DFT results

Within DFT-HSE06, PrScO3 (space group Pnma) is found to have a unit-cell volume (20 atoms) of 261.8 Å³ and a volume per atom of 13.09 Å³. niobium titanium tungsten carbide (Nb$_{2}$TiWC$_{4}$) (space group #156) was studied in vdW-DF3-opt2, where its unit-cell volume (Z = 1) equals 100.6 Å³ and its volume per atom equals 12.57 Å³. ordered Ge$_{1.5}$Si$_{0.5}$C (space group #156) was studied in DFT (LDA), where its unit-cell volume (6 atoms) equals 87.71 Å³ and its volume per atom equals 14.62 Å³. rocksalt yttrium monoselenide was studied in DFT-PBEsol, where its unit-cell volume equals 184.4 Å³ and its number of formula units Z equals 4. Within r²SCAN+D3(BJ), tungsten molybdenum selenide (WMoSe$_{4}$) (space group #38) is found to have a unit-cell volume of 985.4 Å³, a number of formula units Z of 8 and a volume per atom of 20.53 Å³. Within DFT-PBE, Y3In2N5 (space group R-3m) is found to have a unit-cell volume (hexagonal axes, Z = 3) of 420.8 Å³ and a volume per atom of 14.03 Å³. manganese orthotitanate (space group #122) was studied in r²SCAN+U, where its unit-cell volume equals 382.2 Å³ and its number of atoms in the cell equals 28. scandium hafnium nitride (ScHf$_{6}$N$_{8}$) (space group #225) was studied in r²SCAN+rVV10, where its unit-cell volume (Z = 4) equals 717.0 Å³ and its volume per atom equals 11.95 Å³. NaCl-type yttrium bismuthide was studied in MACE-MPA-0 (machine-learned potential), where its unit-cell volume (Z = 4) equals 256.0 Å³. Within MACE-MPA-0+D3(BJ) (machine-learned potential), Na2NbAsO6 (space group R32) is found to have a unit-cell volume (hexagonal axes, 30 atoms) of 418.7 Å³ and a volume per atom of 13.96 Å³. Within DFT-PBE, intermetallic MnFe$_{6}$Pt (space group #65) is found to have a unit-cell volume (16 atoms) of 195.4 Å³. Within MACE-MPA-0 (machine-learned potential), titanium gallium aluminum carbide (Ti$_{6}$GaAlC$_{2}$) (space group #123) is found to have a unit-cell volume of 142.2 Å³ and a number of formula units Z of 1. BiI (space group F-43m) was studied in r²SCAN+D3(BJ), where its unit-cell volume (8 atoms) equals 413.7 Å³ and its volume per atom equals 51.71 Å³. Within DFT-r2SCAN, dysprosium iridium silicide (DyIrSi) (space group #62) is found to have a unit-cell volume of 213.4 Å³ and a number of formula units Z of 4. Ge2SSe (space group R-3m) was studied in DFT (LDA), where its unit-cell volume (hexagonal axes) equals 239.0 Å³ and its number of formula units Z equals 3. Within rev-vdW-DF2, HoIS (space group #59) is found to have a unit-cell volume of 199.4 Å³, a number of atoms in the cell of 6 and a volume per atom of 33.23 Å³. Within DFT-r2SCAN, Nb4C3H (space group Pm-3m) is found to have a unit-cell volume of 88.16 Å³ and a number of formula units Z of 1. cubic Laves phase Ir$_{2}$Nd was studied in MACE-MPA-0 (machine-learned potential), where its unit-cell volume (24 atoms) equals 456.4 Å³. Within r²SCAN+rVV10, RbCuZrS3 (space group Cmcm) is found to have a unit-cell volume (24 atoms) of 533.0 Å³ and a volume per atom of 22.21 Å³. InAl3As4 (space group Amm2) was studied in GFN1-xTB (tight binding), where its unit-cell volume equals 352.8 Å³, its number of formula units Z equals 2 and its volume per atom equals 22.05 Å³. scandium lithium sulfide (ScLiS$_{2}$) (space group #166) was studied in optB86b-vdW, where its unit-cell volume (hexagonal axes, 12 atoms) equals 269.5 Å³. hexagonal AuN2SiTi4 (space group P-6m2) was studied in PET-OMat-S (machine-learned potential), where its unit-cell volume equals 103.9 Å³ and its number of formula units Z equals 1. Within DFT-PBE, intermetallic Pt$_{2}$In$_{3}$ (space group #164) is found to have a unit-cell volume of 103.8 Å³, a number of formula units Z of 1 and a volume per atom of 20.77 Å³. Ba2CuTcO5 (space group Pmmm) was studied in DFT-r2SCAN, where its unit-cell volume equals 127.1 Å³ and its number of atoms in the cell equals 9.